First-principles data

At the CHGNet 0.3.0 (machine-learned potential) level, B1 Ti1 (space group Pnma) (biaxial ε∥ = -2.4%, (010) plane) shows a strain energy of 8.335 meV per atom and a half-trace of the in-plane stress tensor (compression negative) of -5.046 GPa. According to GGA-PBEsol, Co3Ni (space group P4/mmm) has a magnetic moment of 1.37 μB per atom. At the r2SCAN+rVV10 shifted to the HSE06 gap level, Br8 Ca3 Ge1 (space group R-3m) shows an ordinary refractive index at 589 nm of 2.02 and a c-axis refractive index at 589 nm of 1.96. According to r²SCAN, CsCmW2O8 (space group C2/c) has a convex hull distance ΔE_hull of 0.0 meV per atom, an atomisation energy per atom of 6.29 eV per atom, a crystallographic density Dx of 8.50 g/cc, a M_tot of 0.00 μB per formula unit and a spin-orbit-corrected formation energy per atom of -2.683 eV per atom. According to HSE, Cr1 O6 Ru1 Sr2 (space group C2/m) has a calculated direct band gap of 2.10 eV. According to r²SCAN, Cu9 In2 Zr1 (space group R-3m) has an ε2^inter(0.5 eV) of 145, an ε2^inter(0.75 eV) of 72, an ε2^inter(1 eV) of 59, an ε2^inter(1.25 eV) of 38, an ε2^inter(1.5 eV) of 29 and an ε2^inter(2 eV) of 19. According to r²SCAN, Ba5La (space group P2/m) has a magnetic moment of 0.00 μB per atom. According to HSE, an Ag self-interstitial in epsilon-Ag2V4O11 (space group C2/m) has a transition level ε(+/0) measured from the VBM of 1.87 eV and a donor ionization energy (+/0) of 0.03 eV. According to r²SCAN, Ca2Ir2O7 (space group Fd-3m) has a magnetic moment of 0.08 μB per atom. According to r²SCAN, Ca2 Ge2 P2 Pd1 Rh3 (space group C2) has a crystallographic density Dx of 6.880 g/cc, a mean distance to the closest neighbouring atom of 2.535 Å, an a of 5.788 Å, a b-axis lattice constant of 10.11 Å, a c-axis lattice parameter of 5.797 Å and a lattice angle β of the conventional cell of 90.40 deg. According to r²SCAN, C5H4O3 (space group P212121) has a r2SCAN-calculated gap in the absence of spin-orbit effects of 3.95 eV. At the r2SCAN+rVV10 with HSE06 band edges level, interstitial H in orthorhombic Sb2Se3 (space group Pnma) shows a transition level ε(+/−) measured from the VBM of 0.92 eV and a transition level ε(+/−) measured down from the CBM of 0.48 eV. At the r2SCAN + spin-orbit coupling level, mobile holes (h⁺) in ordered CdTe0.5Se0.5 (space group R3m) (remark: The undoped crystal's own electrons and holes change the coefficient by 10 μV/K or more up to 10¹⁸ per cm³ at 600 K and up to 10¹⁹ at 900 K, and the second set's often at heavier doping and lower temperature too. Those values, of which some even have their sign reversed, hang on the gap, and on giving electrons and holes the same relaxation time. r2SCAN usually makes a gap too narrow. HSE06 gives these bands a gap of 0.77 eV) shows a maximum S²σ/τ at 300 K of 3.6 ×10¹⁰ W/(m K² s), a maximum S²σ/τ at 600 K of 11 ×10¹⁰ W/(m K² s) and a maximum S²σ/τ at 900 K of 19 ×10¹⁰ W/(m K² s). At the r2SCAN+rVV10 level, Ac2 Cs3 Pr1 Te6 (space group C2/m) shows a nearest-neighbour bond length d(Pr–Te) of 3.24 Å, a nearest-neighbour bond length d(Ac–Te) of 3.34 Å and a nearest-neighbour bond length d(Cs–Te) of 3.80 Å. At the HSE level, the (20-1) surface of Sr8RhSi2O14 (space group C2) (ending in O over SiO, from the bulk band edges) shows a surface electron affinity (EA) of 3.63 eV. At the r2SCAN and r2SCAN+rVV10 level, In7 Te10 (space group R32) shows a highest polar longitudinal optical phonon frequency of 198 cm^-1. At the r2SCAN and r2SCAN+rVV10 level, Cs1 Lu1 S2 (space group R-3m) shows a static dielectric constant κ of 11.4. According to HSE, Au2 K1 Sb1 Se4 (space group I-42m) (keeping the KAg2SbSe4 lattice) has a calculated E_gap of 0.00 eV. According to r²SCAN, C3 Ge1 Mo2 Zr2 (space group P63/mmc) has a calculated E_gap of 0.00 eV. At the OFR2 level, La1 Na1 Te2 (space group R-3m) shows an effective mass of electrons of 0.50 m_0. According to r2SCAN and r2SCAN+rVV10, Ce(IO3)4 (space group P42/n) has a high-frequency relative permittivity of 4.78, a vibrational part of the static dielectric constant of 8.74, an index of refraction (n) of 2.19, a birefringence of 0.184, a reflectivity below the band gap of 0.139 and an electronic part of the polarisability (αel) of 33.9 Å³ per formula unit. According to PBEsol+SOC, Ba3 Ce4 O9 (space group R3) has a magnetic moment of 0.24 μB per atom. At the r2SCAN+rVV10 level, Fr2 I6 K1 Y1 (space group Fm-3m) shows an electron DOS effective mass of 5.9 m_0, an effective density of states in the conduction band at 300 K of 3.6e+20 cm⁻³, an energy separation between the two lowest conduction bands of 0.00 eV, an effective mass of holes of 1.6 m_0, a hole density-of-states effective mass of 6.2 m_0 and a NV (300 K) of 3.9e+20 cm⁻³. According to HSE, Fr2 Pd1 Se2 (space group Immm) has an a of 3.891 Å, a b-axis lattice constant of 7.987 Å and a c-axis lattice parameter of 10.98 Å. At the HSE06 + spin-orbit coupling level, Bi3 Sc1 Se6 (space group P21/m) shows a S (undoped, highest-σ direction, 300 K) of -818 μV K⁻¹, a S (undoped, highest-σ direction, 600 K) of -487 μV K⁻¹, a S (undoped, highest-σ direction, 900 K) of -358 μV K⁻¹, a 300 K undoped thermopower along the axis of second-highest σ of 543 μV K⁻¹, a 600 K undoped thermopower along the axis of second-highest σ of -70 μV K⁻¹ and a 900 K undoped thermopower along the axis of second-highest σ of -5 μV K⁻¹. According to r²SCAN, Sc7 Si2 Te2 (space group Imm2) has an atomic volume of 22.2 Å3/atom. At the r²SCAN level, Ag2 In4 Y5 (space group Pbam) shows an average Bader charge of Y of 1.51 e, an average Bader charge of Ag of -1.43 e and an average Bader charge of In of -1.17 e. At the HSE level, InVO4-V shows a calculated direct band gap of 3.13 eV, a crystallographic density Dx of 5.83 g/cc and a signed distance to the hull of all other phases (positive above) of 104 meV per atom. Experimentally, InVO4 (phase not stated) has a density of 4.61 g/cm³ (crystalline phase). According to r2SCAN+rVV10 shifted to the HSE06 gap, C17H20O3 (space group P-1) has a direct optical absorption onset E_onset at 1 μm⁻¹ of 4.23 eV, a calculated absorption edge offset above Eg of 0.03 eV, a direct optical absorption onset E_onset at 10 μm⁻¹ of 4.83 eV, an α_dir(589 nm) of 0.00 per μm and an ideal solar cell efficiency η (thickness L = 0.5 μm, direct absorption) of 0.0 %. According to r2SCAN and HSE06, Sr2YCu2GaO7 (space group Ima2) has a highest polar longitudinal optical phonon frequency of 713 cm^-1. According to r²SCAN, a (023)-oriented surface of Ge1 Pt5 (space group C2/m) has an E_surf of 1.44 J/m2. At the rVV10 level, rock salt ZrC (space group Fm-3m) shows an a of 4.740 Å. Measurements on it find a = 4.693 Å (fcc).